Calculated properties

DFT (r2SCAN) run on La3Au8Al3 [C2/m] finished: bulk modulus K = 96 GPa
HISS run on Nb2Ru [P-3m1], at 8 GPa finished: min. optical phonon freq. at Γ (imag. as negative) = 202.5 1/cm
hybrid DFT (HSE06) run on KAgCO3 [Ibca] finished: calculated minimum direct band gap = 3.81 eV, calculated band gap with SOC = 3.78 eV
r2SCAN shifted to the HSE06 gap run on Cs2C3HO3N3·2H2O [Imm2] finished: energy at which direct absorption first reaches 1 per micrometre = 6.42 eV, calculated blueshift of the absorption onset from the bandgap = 0.44 eV, energy at which direct absorption first reaches 10 per micrometre = 6.49 eV, direct contribution to the absorption coefficient at 589 nm = 0.00 per μm, theoretical maximum power conversion efficiency of a 0.5 μm thick solar cell from direct absorption = 0.0 %
hybrid DFT (HSE06) run on Ta5Pt2 [I4/mmm] (remark: without LO-TO splitting) finished: highest-frequency Γ mode without LO–TO splitting = 179 1/cm
r2SCAN+rVV10 run on LaBi3O6 [Cm], no spin finished: volume = 17.7 A^3/atom
r2SCAN+rVV10 run on Ba3RhZn [Pmmn] finished: average Ba Bader charge = 0.91 e, average Rh Bader charge = -1.76 e, average Zn Bader charge = -0.96 e
r2SCAN+rVV10 with HSE06 band edges run on cubic InP(110)/cubic CdS(110) heterostructure finished: valence band lineup (film measured from the substrate) = 0.884 eV, conduction band lineup (film measured from the substrate) = 0.156 eV; vs measured: the interface of InP with CdS: valence band offset 0.77 eV (InP's edge is the higher, (110) face, crystalline CdS on InP(110), photoemission), conduction band offset 0.3 eV (CdS's edge is the higher, (110) face, crystalline CdS on InP(110), photoemission)
DFT (r2SCAN) run on Pd8ZnBi2 [C2/m] finished: enthalpy of formation = -0.25 eV/atom
hybrid DFT (HSE06) run on Tl2ICl [R3m] finished: calculated Eg = 2.71 eV
r2SCAN with spin–orbit coupling run on CuGaCl4 [P-42c], valence-band holes (remark: The holes are so heavy that they may hop rather than move in bands, which the calculation assumes) finished: peak thermoelectric power factor per relaxation time at 300 K = 3.4 ×10¹⁰ W/(m K² s), peak thermoelectric power factor per relaxation time at 600 K = 4.0 ×10¹⁰ W/(m K² s), peak thermoelectric power factor per relaxation time at 900 K = 3.6 ×10¹⁰ W/(m K² s)
DFT (LDA) run on CrRh2 [P63/mmc], +2% biaxial strain in the (11-20) plane finished: volume = 12.9 A^3/atom
DFT (r2SCAN) run on Li2Fe3N3 [Cmcm] finished: theoretical density = 4.68 g/cc, energy relative to the most stable decomposition products = 76 meV/atom, cohesive energy = 4.22 eV/atom
DFT (r2SCAN) run on MoRh3Pt12 [P4/mmm] finished: site-projected magnetic moment of Mo = -0.56 μ_B
DFT (r2SCAN) run on Gd2Hf2O5S2 [I4/mmm], at 600 K finished: median mean free path Λ of thermal energy carriers = 21 nm, median phonon group velocity (heat-carrying modes) = 2.7 km/s, median heat-carrier lifetime = 7.6 ps
r2SCAN+rVV10 run on amorphous Si0.47B0.28Al0.25O0.745N0.66 (remark: a learned potential made the glass) finished: density (d) = 2.632 g/cc, Young's modulus E = 136.781 GPa, average cation coordination number = 3.782, average bond length = 1.675 Å, ΔEf = -1.960 eV/atom
r2SCAN with hybrid band edges run on GaN channel with a Tm0.8Ti0.2O1.6 dielectric (remark: a learned potential made the glass; this method failed a lab check: barrier for electrons; 4f levels left out) finished: conduction-edge offset (insulator relative to the semiconductor) = 1.391 eV
hybrid DFT (HSE06) run on CsCrP2O7 [P21/c] finished: largest unsigned sphere-projected magnetic moment among chromium sites = 2.45 μ_B
DFT (r2SCAN) run on BaSnO3 [C2/c] finished: electron band mass = 0.45 m_0; vs measured: BaSnO3 (phase not stated): electron mass 0.19 m_e (film, La-doped, extrapolated to conduction band minimum, IR spectroscopy and ellipsometry)
r2SCAN with spin–orbit coupling run on Cs2CrI2Cl2 [Cmce] finished: spin magnetisation = 0.18 T
r2SCAN with HSE06 band edges run on wurtzite BeO [P63mc], Cl at the O position finished: 0–0 transition energy for hole capture starting from charge state 0 = 8.45 eV, E_rel (h⁺ capture at q = 0) = 2.58 eV, mean phonon energy ħω for hole capture at q = 0 = 104 meV, lower bound to the Huang-Rhys S factor for hole capture at a centre in charge state 0 = 24.9, classical barrier for nonradiative hole capture in charge state 0 = 3.35 eV, peak emission energy Eem for hole capture at charge 0 (if radiative) = 5.87 eV
DFT (r2SCAN) run on Mg5Pd2Zn5 [Immm] finished: density of states at the Fermi energy = 0.26 per eV per atom
HSE06 with spin–orbit coupling run on interface of MgSe with ZnxCd1−xSe (x = 0.5), pseudomorphic on InP(001) finished: conduction band lineup (second layer measured from the first layer) = -0.931 eV, valence band lineup (first layer measured from the second layer) = -0.842 eV, calculated Eg(first layer) = 3.524 eV, calculated Eg(second layer) = 1.751 eV
r2SCAN with HSE06 band edges run on Zn2SnO4 [Cmmm], Ni at the Sn position (remark: further charges may be stable) finished: 0–0 transition energy for hole capture starting from charge state -1 = 1.31 eV, E_rel (h⁺ capture at q = -1) = 0.46 eV, mean phonon energy ħω for hole capture at q = -1 = 53 meV, lower bound to the Huang-Rhys S factor for hole capture at a centre in charge state -1 = 8.7, classical barrier for nonradiative hole capture in charge state -1 = 0.39 eV, peak emission energy Eem for hole capture at charge -1 (if radiative) = 0.85 eV